DFT results

HSE06 gives the (100) surface plane of zinc vanadium oxide Zn2VO4 (No. 12) (5.1 Å thick) a magnetization M of 0.14 μB/atom.
PBEsol gives the barium manganese oxide Ba3Mn2O5 (No. 71) a magnetization M of 0.69 μB/atom.
PBEsol gives the Nb-Co-Pt compound NbCo4Pt (No. 216) (+3% (001) biaxial strain) a magnetization M of 0.83 μB/atom.
r2SCAN gives La5Mg4In (P4/mmm) a magnetization M of 0.00 μB/atom.